Calculated properties

## PtS (P42/mmc), (101) surface, ending in S over 2 Pt
r²SCAN results
theoretical gap at face: 0.66 eV

## scheelite-type barium tungstate (001), 2 O termination above BaW
r²SCAN results
theoretical gap at face: 5.14 eV

## C16H12CdCl2N4O2 (10-1) (#15), H termination above H (out of CH), a half-occupied layer of C, C (out of CH), H (out of CH), a half-occupied layer of C, C (out of CH), H and C
r2SCAN+rVV10 results
theoretical gap at face: 3.20 eV

## double perovskite Sr2CrNbO6 (111), a half-occupied layer of Cr termination above SrO3
r2SCAN+U results
theoretical gap at face: 1.72 eV

## h-boron nitride (0001), BN termination above BN
r2SCAN+rVV10 results
theoretical gap at face: 4.72 eV

## V3AsTe3 (11-20) (#176), Te termination above Te, VTe and V
r²SCAN results
theoretical gap at face: 0.00 eV

## Zr3WN6 (Cmc21), (010) surface, ending in 2 N over N
r²SCAN results
theoretical gap at face: 1.71 eV